Calculated properties

| formula | space group | case | theory | remark | cleaving energy [J/m^2] |
|---|---|---|---|---|---|
| TiPI | P3m1 | nanosheet, 1 layer thick | DFT-LDA | - | 0.34 |
| boron nitride | P-6m2 | nanosheet, 2 ML | rev-vdW-DF2 | - | 0.38 |
| SnSb2Te4 | R-3m | nanosheet, 2 ML | rVV10 | - | 0.46 |
| α-germanium selenide | Pnma | nanosheet, 2 ML | DFT-LDA | doubtful | 0.42 |
| HfSeTe | P3m1 | nanosheet, 3 ML | PBE+D3(BJ) | - | 0.48 |
| GaIn3Se4 | Cm | nanosheet, 1 layer thick | PBE+D3(BJ) | - | 0.30 |
| 1T-SnSSe | - | nanosheet, 3 ML | DFT-LDA | - | 0.20 |
| MoPBr | P63mc | nanosheet, 1 layer thick | PBE+D3(BJ) | - | 0.95 |
| 2H-tungsten disulfide | P63/mmc | nanosheet, 3 ML | rev-vdW-DF2 | - | 0.39 |
| AgCdSb3 | I4mm | sheet, 3 layers | DFT-LDA | - | 0.49 |
| thorium tritelluride | P21/m | nanosheet, 1 layer thick | SevenNet-l3i5+D3(BJ) (machine-learned potential) | - | 0.38 |
| ZrSeTe | P3m1 | nanosheet, 3 ML | vdW-DF-C09 | - | 0.45 |
| SnTiF8 | Cmmm | nanosheet, 1 layer thick | DFT-LDA | - | 0.50 |
| γ-GaSe | R3m | sheet, 1 layer | r²SCAN+D3(BJ) | - | 0.26 |
| cadmium chloride | R-3m | nanosheet, 4 ML | PBE+D3(BJ) | - | 0.20 |
| carbon | R-3m | nanosheet, 2 ML | DFT-LDA | - | 0.13 |
| Sb2SeTe2 | R3m | nanosheet, 1 layer thick | PET-OMat-S+D3(BJ) (machine-learned potential) | - | 0.49 |
| MoWSe4 | C2/m | nanosheet, 1 layer thick | PBE+D3(BJ) | - | 0.57 |
| Zr2Sn2S5Se3 | Pm | sheet, 1 layer | PET-OMAD-S+D3(BJ) (machine-learned potential) | - | 0.58 |
| tin(IV) fluoride | I4/mmm | nanosheet, 1 layer thick | r²SCAN+D3(BJ) | - | 0.45 |
| Sb6SSe4Te4 | Cm | nanosheet, 2 ML | r²SCAN+D3(BJ) | - | 0.33 |
| PbBrI | R3m | nanosheet, 3 ML | rev-vdW-DF2 | - | 0.20 |
| germanium phosphide | C2/m | nanosheet, 2 ML | PET-OMat-S+D3(BJ) (machine-learned potential) | - | 0.45 |
| Ga2SeS | P-3m1 | sheet, 4 layers | MACE-MPA-0+D3(BJ) (machine-learned potential) | - | 0.37 |
| WSSe | P-3m1 | nanosheet, 3 ML | PET-OMat-S (machine-learned potential) | doubtful: it includes the strain energy of another functional's geometry | -0.17 |
| Bi2OS2 | P4/nmm | nanosheet, 1 layer thick | DFT-LDA | - | 0.62 |
| SnCdS3 | R3m | nanosheet, 2 ML | PBE+D3(BJ) | - | 0.48 |
| MoSSe | Pnma | nanosheet, 4 ML | rVV10 | - | 0.46 |
| PdTa2S6 | C2/m | nanosheet, 1 layer thick | rev-vdW-DF2 | - | 0.37 |
| tetragonal tin monoxide | - | nanosheet, 1 layer thick | rev-vdW-DF2 | - | 0.41 |
| indium monosulfide | P63/mmc | nanosheet, 4 ML | PET-OMAD-S+D3(BJ) (machine-learned potential) | - | 0.48 |
| Al2SeS | R3m | sheet, 3 layers | CHGNet 0.3.0+D3(BJ) (machine-learned potential) | - | 0.60 |